trigonal IrFeBaO6 (P312), at 1.5 GPa / r²SCAN (remark: doubtful) / magnetization M 0.11 μB per atom
triclinic C20H20S2 (P-1) / r2SCAN+rVV10 / conduction-band effective mass 5.40 m_0
HfBi2 (Pnma) / r²SCAN / calculated density 12.45 g/cm3 / mean nearest-neighbour distance 3.049 angstrom / cell length a 7.743 angstrom / b 4.162 angstrom / length of lattice vector c 9.876 angstrom / average distance from the Bi site to the atoms in its nearest-neighbour shell 3.191 angstrom
trigonal Al6TeSe2S3 (P3m1) / MACE-MPA-0+D3(BJ) (machine-learned potential) / frequency of the lowest Γ-point optical mode (negative values denote imaginary frequencies) 19.68 cm⁻¹
CsTa(PO4)2 (P-3), (0001) surface / r2SCAN+rVV10 / surface ionization energy 6.00 eV
monoclinic CoMnY2Si2 (P2_1/m) / r²SCAN / calculated density 5.33 g/cm3 / energy relative to the most stable decomposition products 42 meV atom⁻¹ / crystal binding energy relative to isolated atoms 4.91 eV atom⁻¹ / total density of states (TDOS) at E_F 0.49 per eV per atom
monoclinic CrAlInF6 (C2) / r2SCAN+U / slope of E_g versus pressure -11.1 meV/GPa / calculated volume deformation potential of the band gap a_V 0.35 eV / calculated derivative of the smallest direct gap with respect to ln V 0.43 eV / logarithmic volume derivative of the magnetic moment 0.01 / bulk modulus of elasticity 31.8 GPa
triclinic InPtF6 (P-1) / HSE06 / maximum magnitude of the atomic-sphere moment μ(Pt) 0.57 μB
monoclinic ordered In0.375Ga0.25Al0.375P (Pm), neutral phosphorus self-interstitial (P(i)), 32-atom cell, from the pure elements / PBEsol / E_f 2.70 eV
orthorhombic GaZn5Mn2 (Pbam) / r²SCAN / logarithmic volume derivative of the magnetic moment 0.82 / bulk modulus of elasticity 91.6 GPa
orthorhombic Sc2B3C (Fmmm) / r²SCAN / magnetization M 0.00 μB per atom
triclinic Cr2Ag2O7 (P-1) / r²SCAN / energy separation ΔE to the next valence band 0.00 eV